Crystal, Symmetry, Method, Remark, Result
AlN(10-10)–Zr2Pd interface, -, r2SCAN with HSE06 band edges, this method failed its lab check, Schottky barrier to the conduction band 2.39 eV; Schottky barrier to the valence band 3.22 eV
Sr3Si2As4, "C2/c, monoclinic", r2SCAN+rVV10, -, "maximum phonon frequency 476 cm^-1; ωLO,max at Γ 476 cm^-1; average phonon wavenumber 175 cm^-1; Debye temperature from the first moment of the phonon density of states 336 K; widest gap in the phonon density of states 69 cm^-1; ZPE 32.5 meV/atom"